DFT results

r²SCAN+U run on NiMnCr2O6 in No. 146 finished: percent change of axes for 1 percent of volume (a) = 0.31, percent change of axes for 1 percent of volume (c) = 0.38
HSE03 run on La3FeC3 in No. 63 finished: net magnetic moment = 0.25 μB per atom
r²SCAN run on Zr5Sb2 in No. 72 finished: volume = 22.7 Å³ per atom
r²SCAN+rVV10 run on C14H18N12NiO8 in P-1 finished: gap slope with pressure = -79.5 meV/GPa, calculated gap slope with log volume = 1.07 eV, calculated least direct gap slope with log volume = 1.32 eV, hydrostatic bulk modulus = 13.5 GPa
HSE06 run on zinc-blende GaSb in F-43m, Be on Ga's site next to a vacancy of Ga (remark: Be_Ga–v_Ga can rearrange into a lower defect) finished: binding energy (positive if they attract) (Be_Ga(-1) + v_Ga(-1) → Be_Ga–v_Ga(-2)) = -0.26 eV, binding energy (positive if they attract) (Be_Ga(-1) + v_Ga(-2) → Be_Ga–v_Ga(-3)) = -0.38 eV
TM run on UPt in No. 63, +3.6% (001) biaxial strain, out-of-plane dimension fixed (remark: doubtful: a label or description may not fit the structure that was computed) finished: net magnetic moment = 0.84 μB per atom [experimental value: unstrained UPt (CrB type, Cmcm): saturation moment per atom = 0.113 μB]
r²SCAN run on Hf2N2Cl in No. 164 finished: contrast of the reflectance between polarisations at 633 nm = 29 points, mean ε2 of the transitions between bands from 800 to 2500 nm = 14.8, mean absorption of a small sphere in water from 700 to 1350 nm = 22.2 μm² per μm³, mean absorption of a small sphere in water from 400 to 700 nm = 14.6 μm² per μm³
r²SCAN run on NbNi9Ga2 in No. 123 finished: quadrupole coupling size (Ga) = 1.14 MHz, highest NQR line (Ga) = 0.568 MHz
r²SCAN+rVV10 shifted to the HSE06 gap run on Rb8CmO6 in No. 2 finished: refractive index at long wavelengths = 1.91, electronic permittivity = 3.65, refractive index at 589 nm = 1.97, birefringence at long wavelengths = 0.150, birefringence at 589 nm = 0.184, onset of direct absorption at 1 per μm = 1.77 eV
r²SCAN run on PbRuTeO6 in No. 149, (11-20) surface plane, t_film = 7.9 Å finished: surface ionization energy = 5.97 eV
r²SCAN+rVV10 run on FrHgCmSe3 in Cmcm finished: hole mass (along a) = 0.43 m_e, hole mass (along c) = 1.9 m_e, hole mass (along b) = 4.5 m_e
r²SCAN run on CaPt3Ga2 in No. 191 finished: resistivity times mean free path along worst axis = 39.8 ×10⁻¹⁶ Ω m²
r²SCAN run on K2PuHfO6 in No. 225 finished: energy above hull = 27 meV/atom, cohesive energy = 5.68 eV/atom, density = 6.93 g/cm³
r²SCAN+U run on V(SeO3)2 in No. 14, at 600 kelvin finished: median free path (heat carriers) = 10 nm, median speed (heat carriers) = 2.4 km/s, median lifetime (heat carriers) = 4.0 ps
r²SCAN run on MnPd4Pt4 in I4/mmm finished: states at Fermi level with spin-orbit coupling = 1.06 per eV per atom
r²SCAN run on Y2Pd2Al in No. 15 finished: interband ε2 (0.5 eV) = 80, interband ε2 (0.75 eV) = 57, interband ε2 (1 eV) = 44, interband ε2 (1.25 eV) = 34, interband ε2 (1.5 eV) = 25, interband ε2 (2 eV) = 13
r²SCAN+rVV10 run on K4Br2ClF in Imma finished: field gradient Vzz (Cl) = 1.61 ×10²¹ V/m², field gradient's asymmetry (Cl) = 0.60, quadrupole coupling size (Cl) = 3.18 MHz, highest NQR line (Cl) = 1.68 MHz, field gradient Vzz (F) = 0.76 ×10²¹ V/m², field gradient's asymmetry (F) = 0.28
r²SCAN run on BaZrN2 in No. 166, +0.8% equibiaxial strain in (10-10) (remark: doubtful: the average over energy may be far from the value at the Fermi level itself, and can even change the other way) finished: density of states within about 0.2 eV of the Fermi level = 0.076 states/eV per atom
revTPSS run on SrAuBi in P-6m2 finished: density of states within about 0.2 eV of the Fermi level = 0.306 states/eV per atom, mean Fermi velocity = 4.013 10⁵ m/s
r²SCAN+U run on Pb2ZnCoO6 in No. 146 finished: sizes of spin moments (with spin-orbit coupling, Co) = 2.58 μB
r²SCAN+rVV10 run on Li2BeI4 in No. 121, (100) surface plane finished: surface energy = 0.23 J/m²
SCAN+rVV10 run on Pb2Zn2S3Te in No. 6 finished: volume = 25.9 Å³ per atom
r²SCAN run on ZrSnGe in No. 63 finished: density = 6.87 g/cm³, energy above competing phases = 96 meV/atom, cohesive energy = 4.76 eV/atom, states at Fermi level = 0.42 per eV per atom
r²SCAN+rVV10 run on RbBa2PaS5 in No. 71 finished: energy above hull = 17 meV/atom, cohesive energy = 5.15 eV/atom, density = 4.28 g/cm³, formation energy with spin-orbit coupling = -2.095 eV/atom